orthorhombic HoCoGa (Pnma, orthorhombic) by r2SCAN meta-GGA (remark: 4f moments left out) => normalized volume derivative of the magnetic moment, (V/M)(dM/dV) 1.65, bulk modulus under hydrostatic loading 83.1 GPa
orthorhombic Y5CoSb2 (Pnma, orthorhombic) by r2SCAN+rVV10 => normalized volume derivative of the magnetic moment, (V/M)(dM/dV) 2.29, bulk modulus under hydrostatic loading 64.0 GPa